## Ti5Ga [P-62m]
DFT-r2SCAN results
volume of the unit cell: 99.96 Å³
number of atoms in the cell: 6
volume per atom: 16.66 Å³

## Na2ZnGe2Se6 [I4/mcm, #140]
vdW-DF-cx results
conventional cell volume (Z = 4): 1117 Å³

## Mn3MoO6 [R3, #146]
DFT-r2SCAN results
cell volume V (hexagonal axes): 332.7 Å³
number of formula units Z: 3
volume per atom: 11.09 Å³

## Fe7Ni3 [C2/m]
DFT-r2SCAN results
cell volume V: 230.4 Å³
number of formula units Z: 2

## NbCoCuAl [F-43m, #216]
DFT-r2SCAN results
unit cell volume: 212.6 Å³
number of formula units Z: 4
volume per atom: 13.29 Å³

## ScBiO3 [R3c, #161]
MACE-MPA-0+D3(BJ) (machine-learned potential) results
unit cell volume (hexagonal axes, Z = 6): 415.5 Å³
volume per atom: 13.85 Å³

## MgYAlSi2 [P3m1, #156]
PET-OMat-S (machine-learned potential) results
volume of the unit cell (Z = 1): 107.0 Å³

## V2PdAu2N [P-3m1, #164]
DFT-r2SCAN results
cell volume V (12 atoms): 163.0 Å³
volume per atom: 13.58 Å³

## Pd2Ge [P63/mmc, #194]
PW91 results
volume of the conventional unit cell: 92.16 Å³
number of atoms in the cell: 6

## CuAl5 [P4/mmm, #123]
DFT-PBEsol results
cell volume (Z = 1): 90.86 Å³
volume per atom: 15.14 Å³

## Ba2Mg4In3Al [P-4m2, #115]
DFT-r2SCAN results
cell volume V: 293.0 Å³
number of formula units Z: 1

## CdMn(CO3)2 [R-3, #148]
r2SCAN+U results
unit cell volume (hexagonal axes): 326.7 Å³
number of atoms in the cell: 30
volume per atom: 10.89 Å³

## RhCu3 [Cmme, #67]
DFT-PBEsol results
conventional cell volume (Z = 4): 195.6 Å³

## gold dioxide [Cmcm, #63]
rVV10 results
volume of the unit cell: 164.7 Å³
number of formula units Z: 4
volume per atom: 13.72 Å³

## La6Sb3Se2S [C2/m]
DFT-r2SCAN results
volume of the conventional unit cell (Z = 2): 758.7 Å³

## TiTaNbN3 [P3m1, #156]
DFT-PBEsol results
volume of the conventional unit cell (6 atoms): 60.58 Å³

## Ge3Si3N8 [Pm, #6]
DFT-PBE results
unit cell volume (14 atoms): 162.7 Å³
volume per atom: 11.62 Å³

## Mo2SiC [Imm2, #44]
DFT-HSE06 results
unit cell volume: 94.01 Å³
number of formula units Z: 2

## ScSe [P-6m2]
DFT (LDA) results
unit cell volume (Z = 1): 38.56 Å³

## ScZrV2As2 [I4mm]
DFT-r2SCAN results
cell volume (Z = 2): 198.4 Å³
volume per atom: 16.54 Å³

## MgSn3Se4 [Cmmm]
DFT-HSE06 results
conventional cell volume (16 atoms): 410.6 Å³

## BaRu2Ge2 [Fddd]
DFT-PBE results
conventional cell volume (40 atoms): 878.0 Å³

## Ga2PBi [I-42d, #122]
DFT (LDA) results
unit cell volume: 389.6 Å³
number of formula units Z: 4
volume per atom: 24.35 Å³

## Pb4GeSe2Te3 [R3m, #160]
GFN1-xTB (tight binding) results
unit cell volume (hexagonal axes): 822.2 Å³
number of atoms in the cell: 30

## lanthanum sesquioxide [Pnma, #62]
DFT-HSE06 results
conventional cell volume (Z = 4): 315.3 Å³

## HfSn2GeO8 [Pmmm, #47]
AM05 results
unit cell volume (Z = 1): 139.7 Å³

## BaAlSiH [P3m1]
r2SCAN+rVV10 results
volume of the conventional unit cell: 83.88 Å³
number of formula units Z: 1
volume per atom: 20.97 Å³

## Ga2AlBN4 [P3m1, #156]
r2SCAN+rVV10 results
unit cell volume: 72.76 Å³
number of atoms in the cell: 8

## monoclinic GaTe [C2/m]
optB88-vdW results
unit cell volume (Z = 12): 749.8 Å³

## Zn2GeTe4 [I-42m, #121]
WC results
unit cell volume: 412.6 Å³
number of atoms in the cell: 14

## Sr4Ir2Cd3In [Cm, #8]
DFT-PBEsol results
cell volume V: 550.4 Å³
number of formula units Z: 2
volume per atom: 27.52 Å³

## Sc3Zn4Al2 [C2/m, #12]
DFT-r2SCAN results
cell volume V (Z = 2): 315.9 Å³